Simulation summary

Compound & Symmetry & System & Functional & Remark & Result \\
\hline
trigonal ordered In$_{0.5}$Al$_{0.5}$As & P3m1, trigonal & -3% biaxial strain in the (11-20) plane, other dimensions held & r²SCAN & without LO-TO splitting & ω$_{max}$(Γ) 378 cm⁻¹ \\
tetragonal La$_2$CuAl$_7$ & P$\bar{4}$m2, tetragonal & - & r²SCAN & - & La 5d contribution to N(E$_F$) in states per eV per La atom 0.39; La 4f contribution to N(E$_F$) in states per eV per La atom 0.11; Cu 3d contribution to N(E$_F$) in states per eV per Cu atom 0.063; Al 3p contribution to N(E$_F$) in states per eV per Al atom 0.17 \\